Simulation summary

We ran r2SCAN on orthorhombic Ho$_{2}$NiGe$_{6}$ in Amm2, No. 38 and found that its width of the photon-energy interval showing hyperbolic behaviour is 0.00 eV, its C*$_{ab}$ is 2, its L* is 81, its CIELAB a* is 0.00, its yellowness (b*) is 2 and its minimum plasma frequency over polarization directions is 2.38 eV.
We ran r2SCAN on RuCu2Ga7 in P4/mnc and found that its width of the photon-energy interval showing hyperbolic behaviour is 0.00 eV, its C*$_{ab}$ is 3, its L* is 81, its CIELAB a* is -2, its yellowness (b*) is -2 and its minimum plasma frequency over polarization directions is 2.70 eV.
When orthorhombic Mn$_{2}$Pd$_{5}$Zn in Pbam, No. 55 is calculated with r2SCAN, the width of the photon-energy interval showing hyperbolic behaviour is 0.00 eV, the C*$_{ab}$ is 3, the L* is 81.5, the CIELAB a* is -3, the yellowness (b*) is -1 and the minimum plasma frequency over polarization directions is 4.34 eV.
When CsCl-type LaIn in Pm$\bar{3}$m, No. 221 is calculated with r2SCAN, the width of the photon-energy interval showing hyperbolic behaviour is 0.00 eV, the C*$_{ab}$ is 6, the L* is 82.4, the CIELAB a* is -5, the yellowness (b*) is 2 and the minimum plasma frequency over polarization directions is 3.19 eV.
When AlB2-type NbB2 in P6/mmm is calculated with r2SCAN, the width of the photon-energy interval showing hyperbolic behaviour is 0.00 eV, the C*$_{ab}$ is 7, the L* is 87, the CIELAB a* is -4, the yellowness (b*) is 6.1 and the minimum plasma frequency over polarization directions is 8.53 eV.
When orthorhombic ErWC$_{2}$ in Pnma, No. 62 is calculated with r2SCAN, the width of the photon-energy interval showing hyperbolic behaviour is 0.00 eV, the C*$_{ab}$ is 4, the L* is 74, the CIELAB a* is 0.00, the yellowness (b*) is 4 and the minimum plasma frequency over polarization directions is 2.53 eV.
When AlB2-type ThAl$_{2}$ is calculated with r2SCAN, the width of the photon-energy interval showing hyperbolic behaviour is 0.00 eV, the C*$_{ab}$ is 4, the L* is 80.5, the CIELAB a* is 3, the yellowness (b*) is -3 and the minimum plasma frequency over polarization directions is 2.03 eV.